compound  symmetry  case  theory  Raman shift of the strongest line from 150 to 450 cm⁻¹ [cm^-1]  Raman efficiency of the most intense line between 150 and 450 cm⁻¹ [10⁻⁹ per cm and steradian]  differential Raman cross-section per unit volume summed over all non-LO lines between 150 and 450 cm⁻¹ [10⁻⁹ per cm and steradian]  area of the most intense Raman band in the 150–450 cm⁻¹ range as a percentage of the full-spectrum area [%]  highest Γ-point phonon frequency without LO–TO splitting [cm^-1]
SbAsI4Br2  P1  window: 150 450  r²SCAN+rVV10  168  2111.3  6249.2  11  208